DFT results

WGe$_{2}$SiO$_{8}$ (P3m1)
functional: MACE-MPA-0+D3(BJ) (machine-learned potential)
cell volume: 263.8 Å³
number of atoms in the cell: 12

barium nickel copper nitride (Ba$_{2}$Ni$_{2}$CuN$_{2}$) (Cmce)
functional: r2SCAN meta-GGA
unit cell volume: 551.0 Å³
number of formula units Z: 4

ZnCd$_{5}$S$_{5}$Se (P2)
functional: PET-OMAD-S (machine-learned potential)
unit cell volume (12 atoms): 290.9 Å³

gadolinium cobalt germanide (GdCoGe) (Pnma)
functional: r2SCAN meta-GGA
volume of the conventional unit cell: 219.1 Å³
number of atoms in the cell: 12

titanium cobalt ruthenium silicide (Ti$_{2}$CoRuSi$_{2}$) (R3m)
functional: HSE06 hybrid DFT
unit-cell volume (hexagonal axes): 274.3 Å³
number of formula units Z: 3
volume per atom: 15.24 Å³

bismuth oxyselenide (I4/mmm)
functional: PBE+D4
unit-cell volume: 185.9 Å³
number of atoms in the cell: 10

technetium ruthenium hydride (Tc$_{6}$Ru$_{2}$H) (Fm$\bar{3}$m)
functional: r2SCAN meta-GGA
unit cell volume: 460.1 Å³
number of formula units Z: 4
volume per atom: 12.78 Å³

C$_{7}$H$_{7}$CeN$_{2}$O$_{8}$ (P$\bar{1}$)
functional: r2SCAN+rVV10
unit cell volume (Z = 2): 503.0 Å³

Ge$_{5}$C (I$\bar{4}$m2)
functional: DFT (PBEsol)
conventional cell volume: 225.3 Å³
number of atoms in the cell: 12

SnTa2O6 (P-1)
functional: r2SCAN meta-GGA
cell volume V (Z = 2): 290.0 Å³

Rh-Ir-Al compound RhIrAl$_{2}$ (P4/mmm)
functional: PET-OMat-S (machine-learned potential)
unit-cell volume: 54.43 Å³
number of formula units Z: 1

NaAgV$_{2}$O$_{4}$F$_{4}$ (P2/c)
functional: r2SCAN meta-GGA
volume of the unit cell: 295.7 Å³
number of atoms in the cell: 24